Calculated properties

- monoclinic Fe₃B₇O₁₄ in Cc, #9, at 600 kelvin: r2SCAN+U κ_L along a 5.9 W/m·K, b-direction phonon thermal conductivity k_ph 5.9 W/m·K, κ_L along c 5.8 W/m·K
- monoclinic C₃₄H₂₂S₄ in C2/m, #12: r2SCAN+rVV10 E_hull 201 meV per atom, cohesive energy 5.35 eV per atom, density 1.43 g/cm3
- triclinic C₁₀H₁₆N₂S₄ in P1̄, #2: r2SCAN+rVV10 Pugh's ratio B/G 2.58, compressional wave velocity 3.36 km s⁻¹, transverse wave speed c_T 1.70 km s⁻¹, mean sound velocity v_m 1.91 km s⁻¹, θ_Debye 263 K, minimum phonon thermal conductivity 0.81 W/m·K
- trigonal PtNbHfS₆ in P3m1, #156, at the lattice parameters of HfTiPtS₆: rVV10 DOS near E_F (about ±0.2 eV) 0.307 states/eV per atom
- Sc2RuAl in Fm-3m, (311) surface: r2SCAN meta-GGA work function Φ 3.6 eV
- EuPt2Si2 in I4/mmm: r2SCAN meta-GGA max. atomic-sphere spin moment m_s 6.72 Bohr magnetons
- α-NaOH in Cmcm, #63: r2SCAN+rVV10 E_hull 12 meV per atom, cohesive energy 3.56 eV per atom, density 2.17 g/cm3 [measured: cohesive energy = 999.75 kJ/mol, or 3.4539 eV per atom (enthalpy of atomisation at 298 K), density = 2.03 g/cm³]
- tetragonal Al₂MoV₅ in I4/mmm, #139: r2SCAN meta-GGA cell volume per atom 14 Å3/atom
- rhombohedral Ga₂NiBa in R3̄m, #166: r2SCAN meta-GGA first-neighbor distance r(Ni–Ga) 2.46 angstrom, first-neighbor distance r(Ba–Ga) 3.45 angstrom
- delta-TiH2 in Fm-3m: optB88-vdW enthalpy of formation -0.5 eV per atom [measured: formation enthalpy = -144 kJ/mol (cubic, 298 K)]
- orthorhombic C₅H₅Cl₂N₃ in Iba2, #45: r2SCAN+rVV10 c-axis electron effective mass 1.4 m₀, electron effective mass m_e* along the a direction 8.4 m₀
- monoclinic TiHf₇C₈ in C2/m, #12, Nb_Hf (site 4 of 4), 1 out of 14: r2SCAN meta-GGA DOS near E_F (about ±0.4 eV) 0.140 states/eV per atom